ZnAgCa$_2$F$_8$ [P$\bar{1}$]; r2SCAN shifted to the HSE06 gap; long-wavelength limit of the optical refractive index n$_∞$ 1.56; high-frequency dielectric constant 2.45; index of refraction at 589 nm 1.59; zero-frequency electronic birefringence Δn(0) 0.122; 589 nm birefringence 0.143; constringence 31